Compound, Symmetry, Case, Theory, Remark, Result
In4PdCe, Cmcm, -, DFT (r2SCAN), -, Bader volume averaged over Ce sites 23.8 Å3; Bader volume averaged over Pd sites 21.9 Å3; Bader volume averaged over In sites 24.3 Å3
C16H22CdN4O8, P-1, -, r2SCAN+rVV10, -, in-plane me* 1.7 m₀; n-type DOS effective mass 3.2 m₀; CB effective density of states at 300 K 1.5e+20 cm⁻³; spacing of the two lowest CBs 1.30 eV; hole mass 3.1 m₀; intralayer hole effective mass 3.2 m₀
Ni8GeSi7, P-1, at 300 K, DFT (r2SCAN), -, cubic anharmonic force as a percentage of the harmonic force at classical thermal displacements 18; percentage contribution of four-phonon processes to the scattering of heat-carrying phonons 2
CoAg2, I4/mmm, -, MACE-MPA-0 (machine-learned potential), -, volume 15.8 Å3/atom
In3P2O8, I-43d, "(100) surface, 0.5 In (out of 3 In) termination above half a plane of O, P, 2 O, 2.5 In (out of 3 In) and 2 O, from the bulk band edges", hybrid DFT (HSE06), -, CBM depth below vacuum 2.58 eV
NiV(BO3)2, P-1, -, r2SCAN+U, -, elastic tensor component C11 409 GPa; elastic tensor component C12 142 GPa; elastic tensor component C13 105 GPa; elastic tensor component C22 382 GPa; elastic tensor component C23 102 GPa; elastic tensor component C33 240 GPa
NiCoTe2O6, C2, at 600 K, r2SCAN+U, -, "median group speed of heat-carrying modes in the direction of poorest heat conduction 1.5 km/s; median phonon lifetime (heat-carrying modes, minimum-κ direction) 3.5 ps"
CaMg2N2(0001) [P-3m1] deposited on Ba3P4(100) [Fdd2], -, -, r2SCAN+rVV10, -, W_sep 0.90 J/m2; shortest film–substrate distance 1.84 angstrom; dipole potential step across the interface -0.58 eV
CsYbP2O7, P21/c, -, DFT (r2SCAN), -, modulus of rigidity (G) 27.7 GPa; Young's modulus E 68.7 GPa; Poisson's ratio ν 0.24; density 4.41 g/cc; bulk modulus of elasticity 43.2 GPa; elastic anisotropy index Aᵁ 0.97
TiV2Se6, C2/m, -, r2SCAN+rVV10, -, "single-layer total magnetization 2.32 μB per formula unit; single-layer thickness (outermost atoms, center to center) 3.15 angstrom; single-layer strain on separation from the parent crystal 0.0 %; repeat distance per layer in the bulk 6.32 angstrom; shortest interlayer contact distance d_min 3.75 angstrom"
AlCdZnRh4Ti, P4mm, 2 + 2 superlattice, DFT (r2SCAN), -, formation energy per atom -0.72 eV atom⁻¹
MgSrGe, Pnma, valence-band holes, r2SCAN + SOC, "The undoped crystal's own electrons and holes change the coefficient by 10 μV/K or more up to 10¹⁹ per cm³ at 600 K and up to 10²⁰ at 900 K, and the second set's often at heavier doping and lower temperature too. Those values, of which some even have their sign reversed, hang on the gap, and on giving electrons and holes the same relaxation time. r2SCAN usually makes a gap too narrow. HSE06 gives these bands a gap of 0.35 eV", thermopower at 300 K for a doping level of 1e+18 cm⁻³ 422 μV K⁻¹; thermopower at 300 K for a doping level of 1e+19 cm⁻³ 243 μV K⁻¹; thermopower at 300 K for a doping level of 1e+20 cm⁻³ 100 μV K⁻¹; thermopower at 300 K for a doping level of 1e+21 cm⁻³ 37 μV K⁻¹
ZnV4AsN2, P-6m2, -, DFT (r2SCAN), -, g(EF) 0.55 per eV per atom
PtCu2Y2Ra3O10, C2/m, -, r2SCAN+U, -, calculated band gap Eg 1.67 eV
Y5SbP4, R-3m, -, PBEsol + SOC, -, electron–phonon coupling constant λ 0.17; share of the total EPC constant due to the three lowest-frequency phonon branches 28 %; superconducting critical temperature Tc 0.00 K; Tc^aniso 0.00 K; phonon-enhanced Sommerfeld coefficient 4.8 mJ/(K² mol of formula units); D(EF) including both spins 0.17 per eV per atom
Ag2ZnMnO4, P2/m, "(11-1) surface, ending in O over O and Ag2ZnMn, from the bulk band edges", r2SCAN+U, -, CBM depth below vacuum 4.64 eV
Si2Se2SO, C2, -, DFT (r2SCAN), -, highest phonon frequency at q = 0 for the cell used in the calculation 1015 cm-1; ΔE_mix vs. C2 Si2S3O and C2 Si2Se3O 0.202 meV per atom
Cu5NiRh4, P3m1, -, DFT (r2SCAN), -, total magnetic moment per atom 0.16 μB/atom
ZnIrRhBa, R3m, -, DFT (r2SCAN), -, local magnetic moment on Rh 0.33 μB; local magnetic moment on Ir 0.26 μB
Ge7Si9, P1, -, DFT (r2SCAN), -, formation energy relative to the convex hull 9 meV per atom; atomisation energy per atom 4.31 eV atom⁻¹; density 3.73 g/cc
Au6Cu5Hf, Immm, -, DFT (r2SCAN), -, real part ε1 of the complex permittivity for 633 nm light -8.0; Im(ε) at 633 nm 20
Cu2FeSbO6, P1, -, r2SCAN+U shifted to the HSE06 gap, -, n(589 nm) at 48° from the b axis 2.28; principal refractive index at 589 nm (axis inclined 49° to c) 2.35; refractive index at 589 nm in a direction 26° from the a axis 2.46
CoIr, C2/m, -, DFT (r2SCAN), -, Co 3d projected DOS at the Fermi level (states/eV per Co atom) 0.96; Ir 5d projected DOS at the Fermi level (states/eV per Ir atom) 0.74
BaSiN2, Cmce, "carbon dopant on a nitrogen site (C_N), site 8e at 0.25 0.4 0.25", r2SCAN with HSE06 band edges, -, (+1/0) charge transition level above the VBM 0.61 eV; (+1/0) charge transition level below the CBM 3.51 eV; (0/-1) charge transition level above the VBM 1.55 eV; (0/-1) charge transition level below the CBM 2.57 eV